Calculated properties

Q: What does PBEsol give for LiAg5 (Pmmm, orthorhombic)?
A: The unit cell volume is 97.79 Å³ and the number of formula units Z is 1.

Task: estimate the PBEsol result for Au4AsF (P-43m, cubic).
Answer: unit cell volume 140.9 Å³ and number of formula units Z 1

Q: What does MACE-MPA-0 (machine-learned potential) give for Al2LuLaO6 (R32, rhombohedral)?
A: The unit cell volume (hexagonal axes, Z = 3) is 319.1 Å³ and the volume per atom is 10.64 Å³.

Q: What does LDA give for Hf2S2SeTe (Cm, monoclinic)?
A: The unit-cell volume is 559.4 Å³ and the number of formula units Z is 4.

Q: What does PW91 give for WZrN2 (P-6m2, hexagonal)?
A: The unit cell volume (Z = 1) is 51.65 Å³.

Q: What does LDA give for RuSi (C2/m)?
A: The cell volume V is 115.2 Å³, the number of atoms in the cell is 8 and the volume per atom is 14.40 Å³.

Task: estimate the r2SCAN+rVV10 result for Fr2PdBr2Cl2 (Cmce).
Answer: cell volume 979.2 Å³ and number of formula units Z 4

Q: What does PBE give for Bi3Pb2Sr2Cl3 (Cm, monoclinic)?
A: The volume of the unit cell is 699.7 Å³ and the number of atoms in the cell is 20.

Q: What does r2SCAN+rVV10 give for UOSeI (R3m, rhombohedral)?
A: The unit-cell volume (hexagonal axes, 12 atoms) is 286.1 Å³.

Task: estimate the r2SCAN+U result for Mn2SiO5 (I41/a, tetragonal).
Answer: unit cell volume (Z = 4) 355.5 Å³

Task: estimate the r2SCAN result for ordered Mg0.2Hg0.8S (I-4, tetragonal).
Answer: unit cell volume (20 atoms) 507.4 Å³

Task: estimate the HSE06 result for ordered Cs0.5K0.5CN5O2 (P1, triclinic).
Answer: conventional cell volume 296.4 Å³, number of atoms in the cell 18 and volume per atom 16.47 Å³

Task: estimate the MACE-MPA-0+D3(BJ) (machine-learned potential) result for In3GaSb3As (Pm, monoclinic).
Answer: volume of the unit cell 253.8 Å³ and number of formula units Z 1

Task: estimate the r2SCAN+D3(BJ) result for AlAu2 (Cmc21, orthorhombic).
Answer: unit-cell volume 202.4 Å³ and number of atoms in the cell 12

Task: estimate the PBEsol result for Tl3SbTe3 (R3m, rhombohedral) (remark: doubtful).
Answer: cell volume (hexagonal axes, 21 atoms) 693.1 Å³

Q: What does PBE give for PbGaSiH (P3m1)?
A: The volume of the conventional unit cell is 76.12 Å³ and the number of atoms in the cell is 4.

Task: estimate the PBEsol result for BaMoWO6 (P312).
Answer: unit cell volume (Z = 1) 136.7 Å³ and volume per atom 15.19 Å³

Task: estimate the r2SCAN result for Cu2SrGe2 (I4/mmm, tetragonal).
Answer: unit cell volume (10 atoms) 184.2 Å³

Task: estimate the r2SCAN result for Al3Ba4Ge (Pmm2, orthorhombic).
Answer: unit-cell volume (Z = 1) 295.6 Å³

Task: estimate the r2SCAN result for TlSeH (P21/m, monoclinic).
Answer: unit cell volume 582.5 Å³ and number of formula units Z 8

Task: estimate the LDA result for Rh6WMo (P-6m2, hexagonal).
Answer: unit-cell volume 109.2 Å³, number of formula units Z 1 and volume per atom 13.66 Å³

Task: estimate the SevenNet-0 (machine-learned potential) result for FeSe (P63/mmc, hexagonal).
Answer: unit cell volume (4 atoms) 63.25 Å³

Task: estimate the r2SCAN result for FeHf6P2 (P-62m, hexagonal).
Answer: unit cell volume 161.5 Å³ and number of formula units Z 1

Q: What does PBEsol give for Bi3SbO2S4 (Cm, monoclinic)?
A: The unit cell volume (20 atoms) is 440.8 Å³ and the volume per atom is 22.04 Å³.

Q: What does SevenNet-l3i5 (machine-learned potential) give for Ni2PdCo7 (P3m1, trigonal)?
A: The cell volume V (Z = 1) is 114.6 Å³.

Q: What does GAM give for HgMgGe2As4 (C2, monoclinic)?
A: The cell volume V is 432.6 Å³, the number of formula units Z is 2 and the volume per atom is 27.04 Å³.

Q: What does r2SCAN+U give for Sc2FeYO6 (Pc, monoclinic)?
A: The unit-cell volume (80 atoms) is 924.0 Å³.

Task: estimate the HISS+SOC result for HgCuAuSiS4 (I-4, tetragonal).
Answer: conventional cell volume 325.4 Å³ and number of atoms in the cell 16

Q: What does vdW-DF2 give for hedenbergite (FeCaSi2O6)?
A: The unit cell volume is 475.6 Å³ and the number of atoms in the cell is 40.

Q: What does PBEsol give for AlAu (P63/mmc, hexagonal)?
A: The unit cell volume is 72.52 Å³, the number of atoms in the cell is 4 and the volume per atom is 18.13 Å³.

Task: estimate the PET-MAD-S 1.6 (machine-learned potential) result for ZnCdSi (P-6m2, hexagonal).
Answer: cell volume (Z = 3) 169.2 Å³ and volume per atom 18.80 Å³

Q: What does r2SCAN+D4 give for LaI3 (Cmcm)?
A: The unit cell volume is 640.0 Å³ and the number of formula units Z is 4.